First-principles data

LDA run on BeCd3Te4 (space group P-43m) finished: mixing enthalpy with respect to F-43m CdTe and F-43m BeTe = 28.66 meV atom⁻¹
MACE-MPA-0 (machine-learned potential) run on TaRhAl2 (space group P4/mmm) finished: lowest ω_opt(Γ) (< 0 if imaginary) = 67.52 1/cm
r2SCAN run on HfZrO4 (space group P2_1) finished: mass density = 7.92 g/cc, formation energy with respect to competing phases = 0 meV atom⁻¹, E_coh per atom = 7.67 eV per atom
HSE06 run on B3 BeS, +2.4% [111] uniaxial strain, lateral dimensions fixed finished: calculated direct gap E_g,dir = 6.495 eV
PBEsol run on InBCO, isolated sheet finished: lowest ω_opt(Γ) (< 0 if imaginary) = 78.07 1/cm
r2SCAN run on Ti6PtAlN2 (space group Fm-3m) finished: mean atomic volume = 13.8 A^3/atom
PBE run on W3ReS6Se2 (space group Cm), P_Se center (next to 2 Re and 1 W), x_P = 16.7% (remark: doubtful) finished: near-Fermi-level density of states (DOS, window half-width ≈ 0.4 eV) = 0.205 states/eV per atom
r²SCAN+rVV10 run on KGaCr2O8 (space group C2/m) finished: maximum n⁷p²/(ρv) for Brillouin scattering = 448 10⁻⁹ m² s/kg, pressure coefficient of the mean refractive index = 22.76 10⁻³ per GPa, maximum stress-optic coefficient = 12.51 per TPa, maximum M_2 (longitudinal acoustic mode) = 23.99 10⁻¹⁵ s³/kg
r²SCAN+rVV10 run on YGeI (space group P-3m1) finished: solar absorptance of a flat surface = 52 %, negative of the ratio of the real to the imaginary part of the permittivity at 633 nm = 0.00, reflectance at 633 nm = 45 %
LDA run on Ti2VCN2 (space group I4mm) finished: near-Fermi-level density of states (DOS, window half-width ≈ 0.2 eV) = 0.433 states/eV per atom
r²SCAN+rVV10 run on AgHgGaSe3 (space group Cc) finished: electron density-of-states effective mass = 0.06 m_0, smallest principal value of the conduction-band effective mass tensor = 0.06 m_0, maximum directional electron effective mass = 0.08 m_0, CB to CB+1 separation ΔE at the CBM k-point = 1.26 eV, DOS effective mass m_d* for holes = 1.35 m_0, hole effective mass in the lightest direction = 0.59 m_0
PBE+D4 run on MgO (space group Fm-3m), strained +4.5% in shear between [001] and [110] finished: elastic strain energy = 8.739 meV atom⁻¹, tangential stress = 6.632 GPa
r2SCAN run on NbCuAlH (space group P4/nmm) finished: formation enthalpy = -0.26 eV per atom
HSE06 run on CsSb(OH)4 (space group C2) finished: calculated minimum vertical gap between the valence and conduction bands = 4.66 eV, calculated E_g (with SOC) = 4.23 eV, mass density = 3.78 g/cc, formation energy with respect to competing phases = 21 meV atom⁻¹
r2SCAN run on RbNaMg2F6 (space group Pmm2) finished: electronic dielectric constant = 2.01, lowest optic-mode frequency ω_opt,min = 54 1/cm, ω_max(Γ) with LO–TO splitting = 604 1/cm, dielectric factor 1/ε∞ − 1/ε0 in the Fröhlich coupling = 0.421
PBEsol run on CsPbBr2Cl (space group Pnma) finished: mass density = 4.76 g/cc